Simulation summary

## trigonal AlKRb₂F₆ (P3̄m1, No. 164)
SevenNet-l3i5 (machine-learned potential) results
conventional cell volume (10 atoms): 224.6 Å³